Computed values

1. Sc2TiN3 (Immm), double counting: following, bands: r2scan, kelvin: 600, wavelength: 633: r²SCAN+DMFT at 600 K with no U on the anions energy gap of the paramagnetic phase in the DMFT optical-response calculation 0.0 eV, DMFT-calculated reflectivity R at λ = 633 nm 8 %, DMFT-calculated linear absorption coefficient for 633 nm light 11.7 per μm, ratio of DMFT to DFT optical spectral weight up to 0.5 eV 99 %, solar absorptance αs of the smooth metallic surface (DMFT) 50 %, visible light transmittance of a 10 nm metal film (DMFT) 77 %